DFT results

| crystal | symmetry | system | theory | remark | result |
|---|---|---|---|---|---|
| Ta2Fe3Si | P63/mmc, hexagonal | - | r²SCAN | - | avg. Bader vol. (Ta) 14.4 Å^3; avg. Bader vol. (Fe) 12.0 Å^3; avg. Bader vol. (Si) 14.2 Å^3 |
| SrMgSe2 | R-3m, rhombohedral | - | PBEsol | - | elastic constant C13 35.32 GPa; elastic constant C33 93.68 GPa; elastic constant C44 34.93 GPa; Hill-averaged Poisson ratio 0.263; longitudinal sound speed in the polycrystalline material 4.563 km/s; polycrystalline transverse sound velocity 2.588 km/s |
| BiGeTe3 | P-31m, trigonal | - | r2SCAN+rVV10 | - | magnetic moment 0.00 Bohr magnetons per atom |
| TaPt2 | Immm, orthorhombic | external pressure of 6 GPa | EAM (force field) | doubtful: it relaxed to a cell whose proportions differ from the given one's by over 8% | lowest q = 0 optical phonon frequency ν_opt (minus sign if imaginary) 66.05 cm⁻¹ |
| vulcanite CuTe | Pmmn, orthorhombic | - | optB88-vdW | - | v_L 2.62 km/s; transverse sound velocity v_t 1.46 km/s; Debye characteristic temperature 164 K |
| C4H6N11NaO2 | C2/c, monoclinic | - | r2SCAN+rVV10 | - | conduction-band effective mass 3.20 m_0 |
| Mn2Hg5 | P4/mbm, tetragonal | - | r²SCAN | - | bare Drude plasma energy 4.28 eV; smallest principal Drude plasma energy ħω_p 3.42 eV; lowest plasmon frequency 7.58 eV; −Re(ε)/Im(ε) at a wavelength of 633 nm 0.46; absorptance averaged over the solar spectrum in the opaque limit 29 %; luminous transmittance T_lum for a 10 nm thin film 16 % |
| Cu2GeTe3 | Imm2, orthorhombic | - | PBEsol with spin–orbit coupling | - | ω_p (E ∥ a) 1.7 eV; Drude plasma frequency along b 1.4 eV; plasma frequency ω_p along c 1.4 eV |
| MgFeTi4O10 | Amm2 | - | r2SCAN+U | - | Mg phonon band center 326 cm⁻¹; Fe phonon band center 201 cm⁻¹; Ti phonon band center 317 cm⁻¹; O phonon band center 439 cm⁻¹ |
| Rb2SnF6 | P-3m1, trigonal | - | r²SCAN | - | hole eff. mass (ab plane) 19 m_0; m_h* (∥ c) 18 m_0 |
| MnRhPdZn | F-43m | - | r²SCAN | - | 3d orbital population per Zn atom (occupied states) 10; centroid of the occupied Zn 3d PDOS (E_F = 0) -7.05 eV |
| SiO2(amorphous)/HfO2(largely crystalline) with a layer of 50% Li–50% Sr mixed oxide | - | - | r²SCAN | a learned potential made the glass | ΔV_T -0.884 V; additional thickness 1.719 angstrom; formation energy E_f per cation (crystalline oxide reference) -0.987 eV |